Calculations on nitrogen replacing sulfur (N_S) in SnSr2S4 [Ama2] (site 4b at 0.25 0.07 0.81) with r²SCAN+rVV10 with HSE06 band edges yield a zero phonon line (electron capture at charge 0) of 2.13 eV, a relaxation energy (electron capture at charge 0) of 0.65 eV, a mean phonon energy (electron capture at charge 0) of 26 meV, a lower bound on the Huang Rhys factor (electron capture at charge 0) of 25.2, a classical barrier to nonradiative capture (electron capture at charge 0) of 0.85 eV and an emission peak if radiative (electron capture at charge 0) of 1.48 eV.